Computed values

r2SCAN+rVV10 predicts that F-43m InP(110) on F-43m CdSe(110) (remark: this method missed its lab check) has a band offset CBM(film) − CBM(substrate) of 0.46 eV.